La2Sc2HfZrPt4 [C222, orthorhombic] (+6.75% shear strain between [100] and [001]) was studied in r2SCAN+SOC, where its mean density of states in a window of roughly ±0.2 eV centred on EF equals 0.894 states/eV per atom.
Y2Cu3AuAl4 [P-4m2, tetragonal] was studied in r²SCAN, where its C11 equals 165 GPa, its C12 equals 56.0 GPa, its C13 equals 84.2 GPa, its C33 equals 150 GPa, its C44 equals 54.0 GPa and its C66 equals 45.1 GPa.
ThCr2Si2 [I4/mmm] was studied in r²SCAN, where its ⟨ε2^inter⟩ (800–2500 nm) equals 15.
Within AM05, a (10-10)-oriented surface of Ti3Cu4Si2 [P-62m, hexagonal] (15.7 Å film) (remark: doubtful: it includes the strain energy of another functional's geometry) is found to have a surface energy γ of 2.62 J m-2.
K2BaPb3O8 [R3m] was studied in r2SCAN shifted to the HSE06 gap, where its computed energy difference ΔE (absorption onset minus band gap) equals 0.19 eV, its direct absorption onset at α = 10 μm⁻¹ equals 3.34 eV, its coefficient of direct absorption for 589 nm light equals 0.00 per μm and its theoretical maximum power conversion efficiency of a 0.5 μm thick solar cell from direct absorption equals 14.0 %.
Ba3Ga5 [Cmcm] was studied in r²SCAN, where its Re εr at 633 nm wavelength equals 4.1 and its ε2 at 633 nm equals 17.
β-nickel monoaluminide was studied in vdW-DF3-opt2, where its K0 equals 167 GPa. Experiment gives it a bulk modulus of 166 GPa.
Tl2MnSnF6 [R-3, rhombohedral] was studied in r2SCAN+U, where its Sn 5s PDOS per atom integrated over occupied states equals 1.8, its occupied Sn 5s band center relative to the valence band maximum equals -4.15 eV, its Sn 5p PDOS per atom integrated over occupied states equals 0.8, its occupied Sn 5p band center relative to the valence band maximum equals -5.72 eV, its F 2p PDOS per atom integrated over occupied states equals 5.7 and its occupied F 2p band center relative to the valence band maximum equals -4.72 eV.